Computed values

compound; space group; system; theory; remark; result
BaAuZn3; I4mm; -; r²SCAN; -; "absorption cross section per particle volume (C_abs/V) for a small sphere immersed in water, 400 to 700 nm 21 μm²/μm³; absorption cross section per particle volume (C_abs/V) for a small sphere immersed in water, 700 to 1350 nm 4.4 μm²/μm³"
PbFe₂Ca₃O₉; P3̄m1; keeping the Ba₃Fe₂PbO₉ lattice; HSE12s; -; "electronic density of states near the Fermi level (within about 0.4 eV) 0.073 states/eV per atom; DOS spin polarization near E_F 96.18 %; maximum site-projected spin moment 3.942 μ_B"
Hg₂MgS₃; Cmc2₁; sulfur on the mercury site (SHg), in the growth regime where the defect forms most readily; r²SCAN+rVV10 with HSE06 band edges; further charges may be stable; formation energy for E_F in the middle of the band gap 1.83 eV
Au₂V₂Nb; I4/mmm; -; r²SCAN; -; "principal EFG component V_zz at the Nb site 1.86 ×10²¹ V/m²; electric field gradient asymmetry η at the niobium nucleus 0.07; Nb quadrupolar coupling constant C_Q (absolute value) 14.4 MHz; highest-frequency Nb NQR line 2.40 MHz; principal EFG component V_zz at the V site 0.56 ×10²¹ V/m²; electric field gradient asymmetry η at the vanadium nucleus 0.37"
Ga₄As₃Bi; Amm2; Pm atomic arrangement; SevenNet-0 (machine-learned potential); -; ΔE vs. Amm2 order 0.000 meV/atom
C₂H₄LiN₅O₆; C2/c; -; r²SCAN+rVV10; -; "energy above hull (E_hull) 488 meV/atom; cohesive energy per atom 4.27 eV/atom; density ρ 1.89 g/cm^3"
Zn₃Pt₂Ba; Cmcm; -; r²SCAN; -; "interband ε_2 at 3 eV 8.6; interband ε_2 at 5 eV 5.8"
Tl₃BS₃; P2₁/m; -; r²SCAN; -; "principal EFG component V_zz at the B site 2.42 ×10²¹ V/m²; electric field gradient asymmetry η at the boron nucleus 0.01; B quadrupolar coupling constant C_Q (absolute value) 2.37 MHz; highest-frequency B NQR line 1.19 MHz"
TaMgLaSrO₆; Pc; at 600 kelvin; r²SCAN; -; "100 × F_cubic/F_harmonic at classical thermal displacements 20; percent of heat-carrying phonon scattering due to four-phonon processes 11; percentage contribution of tunneling to thermal conductivity 34"
SnPd₅La₂; I4mm; -; r²SCAN; -; "principal EFG component V_zz at the La site 5.14 ×10²¹ V/m²; electric field gradient asymmetry η at the lanthanum nucleus 0.65; La quadrupolar coupling constant C_Q (absolute value) 25.6 MHz; highest-frequency La NQR line 5.24 MHz; principal EFG component V_zz at the Sn site 5.52 ×10²¹ V/m²; electric field gradient asymmetry η at the tin nucleus 0.00"
WC; P63/mmc; -; HSE; doubtful: it includes the strain energy of another functional's geometry; energy relative to the P4/nmm phase -243.3 meV/atom
Li₂RbPSe₄; I4̄2m; -; r²SCAN+rVV10; -; "average Bader charge of Rb 0.78 e; average Bader charge of Li 0.90 e; average Bader charge of P 0.58 e; average Bader charge of Se -0.79 e"
Hf₂AgBO₆; P2₁/c; -; r²SCAN; -; ΔH_f -2.92 eV/atom
V6Mn5Ir; Immm; -; r²SCAN; -; N(E_F) 0.53 per eV per atom
Mn3Ni; Fm-3m; -; r²SCAN; -; "elastic modulus c11 130 GPa; elastic modulus c12 101 GPa; elastic modulus c44 102 GPa"
MnAgLiCl₄; Imma; -; r²SCAN+U; -; energy offset ΔE to the next same-spin valence band 0.08 eV
C₁₂H₁₁ClO₄S; P1̄; -; r²SCAN+rVV10; -; "Cl quadrupolar coupling constant C_Q (absolute value) 68.5 MHz; highest-frequency Cl NQR line 34.3 MHz"
K3La2HoTe6; C2/m; -; r²SCAN+rVV10; -; conduction-band effective mass 0.57 m0
AgScS₂; P4̄2₁m; -; r²SCAN; -; K_0 76 GPa
Fe(110) (Im3̄m) deposited on ZrOS(110) (P2₁3); -; -; r²SCAN+rVV10; this method failed a lab check: work of separation; separation work 2.08 J/m^2
AlVB₄; P6/mmm; -; r²SCAN; -; ΔH_f -0.38 eV/atom
C₃₀H₄₀S₈; P1̄; -; r²SCAN+rVV10; -; conduction-band effective mass at 3° from the a axis 2.4 m0
Cu₂Pd₃Ca; P6/mmm; -; r²SCAN; -; "absorption cross section per particle volume (C_abs/V) for a small sphere immersed in water, 400 to 700 nm 18 μm²/μm³; absorption cross section per particle volume (C_abs/V) for a small sphere immersed in water, 700 to 1350 nm 4.2 μm²/μm³"
ordered Hg₀.₅Zn₀.₅S; Cm; p-type transport; r²SCAN + SOC; The undoped crystal's own electrons and holes change the coefficient by 10 μV/K or more up to 10¹⁸ per cm³ at 900 K, and the second set's often at heavier doping and lower temperature too. Those values hang on the gap, and on giving electrons and holes the same relaxation time. r2SCAN usually makes a gap too narrow. HSE06 gives these bands a gap of 1.52 eV; "absolute Seebeck coefficient S(T = 900 K) at doping level N = 1e+18 cm⁻³ 593 uV/K; absolute Seebeck coefficient S(T = 900 K) at doping level N = 1e+19 cm⁻³ 499 uV/K; absolute Seebeck coefficient S(T = 900 K) at doping level N = 1e+20 cm⁻³ 309 uV/K; absolute Seebeck coefficient S(T = 900 K) at doping level N = 1e+21 cm⁻³ 145 uV/K"